r²SCAN+rVV10 run on LaGeBi (space group Cmcm) finished: a-axis plasma energy ħω_p = 6.03 eV, ω_p,b = 1.74 eV, plasma frequency ω_p along c = 5.20 eV, maximum directional plasma frequency ω_p,max = 6.03 eV
r²SCAN+rVV10 run on Bi3Se4 (space group R-3m) finished: a-axis plasma energy ħω_p = 3.57 eV, ω_p,b = 3.57 eV, plasma frequency ω_p along c = 1.83 eV, maximum directional plasma frequency ω_p,max = 3.57 eV